Q: What does r2SCAN give for FeRh3Sb8 (P2/m)?
A: The incompressibility is 97 GPa.

Q: What does r2SCAN give for K2Zn3Se4 (Ibam, #72)?
A: The incompressibility is 28 GPa.

Q: What does r2SCAN give for Hf3CuO (Cmcm, #63)?
A: The incompressibility is 170 GPa.

Task: estimate the r2SCAN result for 4H-AlN (P6_3mc, #186).
Answer: incompressibility 211 GPa
As measured, AlN (wurtzite, P63mc) has a bulk modulus of 211 GPa.

Task: estimate the r2SCAN result for Au3O2(CO3)2 (P21/c).
Answer: incompressibility 54 GPa

Q: What does r2SCAN give for ThNi2Al3 (P6/mmm, #191)?
A: The incompressibility is 132 GPa.

Task: estimate the r2SCAN result for ZnGeSb2 (P-4m2).
Answer: incompressibility 53 GPa

Q: What does r2SCAN give for NiHf8Te6 (Pmmn, #59)?
A: The incompressibility is 66 GPa.

Q: What does r2SCAN give for Y3Ni4In2 (C2/m, #12)?
A: The incompressibility is 93 GPa.

Task: estimate the r2SCAN+U result for Pr2CoPtO6 (P21/c).
Answer: incompressibility 176 GPa

Q: What does HSE06 give for Ba2MgInAl6 (C222)?
A: The incompressibility is 49 GPa.

Task: estimate the EAM (force field) result for CuAg (Pmmn, #59).
Answer: incompressibility 111 GPa

Task: estimate the r2SCAN result for fcc RhH.
Answer: incompressibility 242 GPa

Task: estimate the r2SCAN result for CaLaCuGe3 (Fmmm).
Answer: incompressibility 73 GPa

Task: estimate the r2SCAN result for Sr2Ca5Sn3N2 (Cmmm, #65).
Answer: incompressibility 48 GPa

Task: estimate the r2SCAN result for BaSrNbO4 (I4mm, #107).
Answer: incompressibility 131 GPa